DFT results

formula	symmetry	theory	result
Zn2Cd3S2Te3	Imm2	PBEsol+D3	volume of the conventional unit cell 543.2 Å³; number of atoms in the cell 20
BaNaP	P4/nmm, #129	LDA	unit cell volume (6 atoms) 160.5 Å³
wolframite TaInO4	-	HSE06	volume of the conventional unit cell (12 atoms) 144.7 Å³
SnHgCu2Se3Te	Cm, #8	LDA	volume of the conventional unit cell 405.3 Å³; number of formula units Z 2
CdHgSSe	P3m1	Stillinger-Weber (force field)	volume of the unit cell 211.2 Å³; number of formula units Z 2; volume per atom 26.40 Å³
InGa2Ca2	Immm, #71	PET-MAD-S 1.6 (machine-learned potential)	unit cell volume 250.4 Å³; number of formula units Z 2
Al3Ni2Co	P4/mmm, #123	r2SCAN	volume of the conventional unit cell 69.42 Å³; number of atoms in the cell 6
V3NbO10	Pm, #6	rev-vdW-DF2	unit-cell volume (Z = 1) 165.5 Å³
LiCO3	R-3c, #167	SevenNet-0 (machine-learned potential)	unit cell volume (hexagonal axes) 320.8 Å³; number of atoms in the cell 30
BiSiSe3	R-3, #148	r²SCAN+rVV10	cell volume (hexagonal axes, Z = 6) 822.0 Å³
SnMgYb	Pnma, #62	r2SCAN	unit cell volume 311.9 Å³; number of atoms in the cell 12
MgBa2B6O12	R-3, #148	r2SCAN	cell volume V (hexagonal axes, 63 atoms) 720.7 Å³; volume per atom 11.44 Å³
Al4TeSe2S	P3m1	r²SCAN+rVV10	unit cell volume 205.3 Å³; number of formula units Z 1
ZrPb3S2	P-3m1, #164	r2SCAN	unit cell volume (Z = 1) 161.2 Å³
InAu2Ba	R-3m, #166	optB88-vdW	unit-cell volume (hexagonal axes) 332.9 Å³; number of atoms in the cell 12
Ga4Sb3Bi	P-4m2, #115	PBE	unit cell volume (Z = 1) 247.3 Å³
SnCaSr2Te4	P2/m, #10	WC	cell volume V (Z = 1) 270.8 Å³
MgZn3Se2Te2	Pmm2	r2SCAN	unit-cell volume 212.5 Å³; number of formula units Z 1
HgKPS4	I-4, #82	HSE06	unit cell volume 425.4 Å³; number of formula units Z 2; volume per atom 30.39 Å³
Rh3Mn2Ti	Cmmm, #65	r2SCAN	volume of the unit cell (Z = 4) 342.5 Å³
MoWS2Se2	P3m1, #156	optB88-vdW	volume of the unit cell 119.9 Å³; number of formula units Z 1
BS	P2/m	r2SCAN	conventional cell volume 661.9 Å³; number of formula units Z 24; volume per atom 13.79 Å³
SnGa2MgN4	I-42m, #121	r2SCAN	unit cell volume (Z = 2) 201.1 Å³
NaCl-type SrSe	-	r2SCAN	cell volume V 247.0 Å³; number of atoms in the cell 8
V12P7	P-6	r2SCAN	unit cell volume (19 atoms) 239.2 Å³
CuRh	P-6m2, #187	PBE	cell volume (2 atoms) 26.63 Å³
RbNa2CuO2	I4mm	PET-MAD-S 1.6+D3(BJ) (machine-learned potential)	volume of the unit cell 200.6 Å³; number of atoms in the cell 12
ScSiSe3	P-31m, #162	HSE06+D3	volume of the unit cell 249.0 Å³; number of atoms in the cell 10; volume per atom 24.90 Å³
Ni2Se	Fm-3m, #225	PBE	unit cell volume 169.8 Å³; number of formula units Z 4; volume per atom 14.15 Å³
beta-HgS	F-43m, #216	PET-OMAD-S (machine-learned potential)	volume of the unit cell (8 atoms) 202.6 Å³
Zn3PbS2Se2	Pmm2, #25	HSE12s	volume of the conventional unit cell (Z = 1) 198.6 Å³
Sr3CuNb2O9	C2/m	r²SCAN+U+rVV10	volume of the unit cell (30 atoms) 384.0 Å³